First-principles data

Ga2B3P5 [Imm2, #44]
functional: PBEsol
ΔH_f: -0.3 eV/atom

RbK5Si6B18 [P3m1]
functional: r2SCAN
ΔH_f: -0.1 eV/atom

BaPd6Sb4 (barium palladium antimonide) [P-6m2, #187]
functional: r2SCAN
ΔH_f: -0.6 eV/atom

Ca2Ir4LiSi3 (calcium iridium lithium silicide) [P-4m2, #115]
functional: AM05
ΔH_f: -0.8 eV/atom

K2Cd(CN)4 [Fd-3m, #227]
functional: r²SCANh
ΔH_f: -0.1 eV/atom

intermetallic CdAg3 [P63/mmc, #194]
functional: PBEsol
ΔH_f: -0.1 eV/atom

MgTa2Ru5B2 [P4/mbm]
functional: r2SCAN
ΔH_f: -0.5 eV/atom

BaBeF4 (barium beryllium fluoride) [Pnma, #62]
functional: r2SCAN
ΔH_f: -3.9 eV/atom

RbAg(HF2)2 [I222, #23]
functional: r2SCAN
ΔH_f: -1.9 eV/atom

Ti3NbGa2N2 (titanium niobium gallium nitride) [P3m1, #156]
functional: RPA@r²SCAN
ΔH_f: -1.1 eV/atom

Ag7SbTe6 [R3]
functional: r²SCAN+rVV10
ΔH_f: 0.0 eV/atom

NaGeNbO5 [C2/c, #15]
functional: r2SCAN
ΔH_f: -2.4 eV/atom